[r²SCAN+U+rVV10 and HSE06] V₆O₅F₁₉ [Cm, monoclinic]: maximum longitudinal piezoelectric stress coefficient = 3.25 C m⁻², longitudinal d_max = 38.1 pC/N, largest shear piezoelectric modulus d = 63.7 pC/N, absolute value of the hydrostatic piezoelectric modulus d_h = 17.7 pC/N, maximum g_33 over all directions = 299 mV m/N, maximum k_t² = 48.6 %
[DFT (r2SCAN)] LuP₃O₉ [Cc, monoclinic]: maximum longitudinal piezoelectric stress coefficient = 0.16 C m⁻², longitudinal d_max = 3.0 pC/N, largest shear piezoelectric modulus d = 4.3 pC/N, absolute value of the hydrostatic piezoelectric modulus d_h = 3.7 pC/N, maximum g_33 over all directions = 62.1 mV m/N, maximum k_t² = 1.0 %
[DFT (r2SCAN)] Y₁₁Nb₃O₂₄ [P1, triclinic]: maximum longitudinal piezoelectric stress coefficient = 1.44 C m⁻², longitudinal d_max = 10.3 pC/N, largest shear piezoelectric modulus d = 16.3 pC/N, absolute value of the hydrostatic piezoelectric modulus d_h = 4.8 pC/N, maximum g_33 over all directions = 46.5 mV m/N, maximum k_t² = 4.7 %
[r²SCAN+U and HSE06] Ca₂AlVO₅ [Cm, monoclinic]: maximum longitudinal piezoelectric stress coefficient = 0.47 C m⁻², longitudinal d_max = 2.9 pC/N, largest shear piezoelectric modulus d = 6.1 pC/N, absolute value of the hydrostatic piezoelectric modulus d_h = 2.0 pC/N, maximum g_33 over all directions = 27.7 mV m/N, maximum k_t² = 1.0 %
[r²SCAN+U and HSE06] WOF₃ [P2₁2₁2₁, orthorhombic]: maximum longitudinal piezoelectric stress coefficient = 0.06 C m⁻², longitudinal d_max = 0.7 pC/N, largest shear piezoelectric modulus d = 2.7 pC/N, absolute value of the hydrostatic piezoelectric modulus d_h = 0.0 pC/N, maximum g_33 over all directions = 8.7 mV m/N, maximum k_t² = 0.1 %
[DFT (r2SCAN)] SrGa₂O₄ [P2₁, monoclinic]: maximum longitudinal piezoelectric stress coefficient = 1.05 C m⁻², longitudinal d_max = 12.3 pC/N, largest shear piezoelectric modulus d = 15.2 pC/N, absolute value of the hydrostatic piezoelectric modulus d_h = 7.2 pC/N, maximum g_33 over all directions = 125 mV m/N, maximum k_t² = 9.8 %
[DFT (r2SCAN)] YNb₃(PO₄)₆ [R3, rhombohedral]: maximum longitudinal piezoelectric stress coefficient = 0.14 C m⁻², longitudinal d_max = 1.1 pC/N, largest shear piezoelectric modulus d = 2.1 pC/N, absolute value of the hydrostatic piezoelectric modulus d_h = 1.8 pC/N, maximum g_33 over all directions = 11.5 mV m/N, maximum k_t² = 0.2 %
[r²SCAN+rVV10 and r²SCAN] Ag₂ZnSiTe₄ [I4̄, tetragonal]: maximum longitudinal piezoelectric stress coefficient = 0.11 C m⁻², longitudinal d_max = 2.4 pC/N, largest shear piezoelectric modulus d = 6.6 pC/N, absolute value of the hydrostatic piezoelectric modulus d_h = 0.0 pC/N, maximum g_33 over all directions = 23.8 mV m/N, maximum k_t² = 0.1 %
[r²SCAN+U and HSE06] Mg₂MnO₄ [P4₁22, tetragonal]: maximum longitudinal piezoelectric stress coefficient = 0.00 C m⁻², longitudinal d_max = 0.0 pC/N, largest shear piezoelectric modulus d = 0.3 pC/N, absolute value of the hydrostatic piezoelectric modulus d_h = 0.0 pC/N, maximum g_33 over all directions = 0.0 mV m/N, maximum k_t² = 0.0 %
[r²SCAN+rVV10 and r²SCAN] Cu3TaTe3Se [R3m]: maximum longitudinal piezoelectric stress coefficient = 0.18 C m⁻², longitudinal d_max = 3.2 pC/N, largest shear piezoelectric modulus d = 4.4 pC/N, absolute value of the hydrostatic piezoelectric modulus d_h = 1.6 pC/N, maximum g_33 over all directions = 43.2 mV m/N, maximum k_t² = 0.6 %
[r²SCAN+U and HSE06] AgCoRhF₆ [P312, trigonal]: maximum longitudinal piezoelectric stress coefficient = 0.06 C m⁻², longitudinal d_max = 2.0 pC/N, largest shear piezoelectric modulus d = 4.6 pC/N, absolute value of the hydrostatic piezoelectric modulus d_h = 0.0 pC/N, maximum g_33 over all directions = 40.5 mV m/N, maximum k_t² = 0.1 %
[DFT (r2SCAN)] Ca₅NbN₅ [Cm, monoclinic]: maximum longitudinal piezoelectric stress coefficient = 0.57 C m⁻², longitudinal d_max = 7.0 pC/N, largest shear piezoelectric modulus d = 10.9 pC/N, absolute value of the hydrostatic piezoelectric modulus d_h = 1.3 pC/N, maximum g_33 over all directions = 48.0 mV m/N, maximum k_t² = 1.6 %
[DFT (r2SCAN)] MgHgSi₂As₄ [I4̄, tetragonal]: maximum longitudinal piezoelectric stress coefficient = 0.09 C m⁻², longitudinal d_max = 1.1 pC/N, largest shear piezoelectric modulus d = 3.8 pC/N, absolute value of the hydrostatic piezoelectric modulus d_h = 0.0 pC/N, maximum g_33 over all directions = 8.6 mV m/N, maximum k_t² = 0.1 %
[DFT (r2SCAN)] HgZn₃S₄ [Pmn2₁, orthorhombic]: maximum longitudinal piezoelectric stress coefficient = 0.29 C m⁻², longitudinal d_max = 3.7 pC/N, largest shear piezoelectric modulus d = 7.2 pC/N, absolute value of the hydrostatic piezoelectric modulus d_h = 1.0 pC/N, maximum g_33 over all directions = 37.7 mV m/N, maximum k_t² = 0.6 %